Simulation summary

## farringtonite-type Co3(PO4)2
r2SCAN+U results
conventional cell volume: 320.3 Å³
number of atoms in the cell: 26

## AuCu4In3 (No. 25)
PET-OMAD-S (machine-learned potential) results
conventional cell volume: 141.9 Å³
number of atoms in the cell: 8

## RuCoIr6 (P4/mmm)
PBEsol results
conventional cell volume: 108.2 Å³
number of formula units Z: 1
volume per atom: 13.53 Å³

## Li4AuCu3 (No. 25)
LDA results
conventional cell volume: 103.6 Å³
number of atoms in the cell: 8

## Sr3Pd2Ge4 (C2/m)
r2SCAN results
conventional cell volume: 443.1 Å³
number of atoms in the cell: 18
volume per atom: 24.62 Å³

## Ti2Pd2GeSi (No. 160)
WC results
conventional cell volume (hexagonal axes): 302.7 Å³
number of atoms in the cell: 18

## AgCu2PSe4 (I-42m)
HSE06 results
conventional cell volume (16 atoms): 353.3 Å³

## BaHfN2 (No. 129)
PET-OMat-S (machine-learned potential) results
conventional cell volume: 146.0 Å³
number of formula units Z: 2

## CdZn3SSe3 (No. 156)
MACE-MPA-0 (machine-learned potential) results
conventional cell volume: 194.6 Å³
number of formula units Z: 1

## SrNbO2N (No. 46)
r2SCAN+rVV10 results
conventional cell volume: 266.0 Å³
number of formula units Z: 4

## GeIn2Te4 (I-4)
HSE06 results
conventional cell volume (14 atoms): 526.0 Å³

## Mg9Eu4Sm7Ni4 (Cmmm)
PBE+U results
conventional cell volume (48 atoms): 1273 Å³
volume per atom: 26.52 Å³

## In2GaBAs4 (No. 121)
r2SCAN results
conventional cell volume: 364.3 Å³
number of atoms in the cell: 16

## Be (No. 194)
PET-OMAD-S (machine-learned potential) results
conventional cell volume: 15.64 Å³
number of atoms in the cell: 2

## D03 Fe3Ni
MEAM (force field) results
conventional cell volume (Z = 4): 186.6 Å³

## TiCoGa5 (No. 123)
PBE results
conventional cell volume (7 atoms): 108.3 Å³
volume per atom: 15.47 Å³

## Hf5Ge3B (P63/mcm)
r2SCAN results
conventional cell volume (Z = 2): 310.3 Å³

## MoC (No. 194)
r2SCAN results
conventional cell volume (Z = 2): 47.93 Å³
volume per atom: 11.98 Å³

## WSnS4 (No. 8)
rev-vdW-DF2 results
conventional cell volume (12 atoms): 248.8 Å³

## Ta3Au2 (No. 139)
r2SCAN results
conventional cell volume (10 atoms): 175.6 Å³

## Ta4W5Mo (P4/mmm)
r2SCAN results
conventional cell volume: 165.7 Å³
number of atoms in the cell: 10

## cubic Cs2NaSbCl6
r2SCAN+rVV10 results
conventional cell volume (Z = 4): 1216 Å³

## MgCdCuZn3O6 (No. 143)
r2SCAN results
conventional cell volume (Z = 1): 149.0 Å³

## β-NaFeO2-type ZnGeN2
r2SCAN+D4 results
conventional cell volume: 180.8 Å³
number of formula units Z: 4

## Co3PtNi2 (P3m1)
EAM (force field) results
conventional cell volume (6 atoms): 70.37 Å³

## CaCo2B2 (No. 139)
r2SCAN results
conventional cell volume: 123.7 Å³
number of atoms in the cell: 10

## Sr3Mg2Ag2Bi4 (No. 164)
PBEsol results
conventional cell volume (Z = 1): 332.1 Å³

## ordered Zr0.25Ti0.75Pd3 (No. 123)
r2SCAN results
conventional cell volume (16 atoms): 241.0 Å³

## Pb7GeO8 (No. 8)
LDA results
conventional cell volume: 551.6 Å³
number of formula units Z: 2

## face-centered cubic Cu
r2SCAN results
conventional cell volume: 46.29 Å³
number of atoms in the cell: 4

## MgPb4Te2S2Se (C2/m)
LDA results
conventional cell volume (Z = 2): 532.3 Å³
volume per atom: 26.62 Å³

## AcPd (No. 63)
r2SCAN results
conventional cell volume: 226.6 Å³
number of atoms in the cell: 8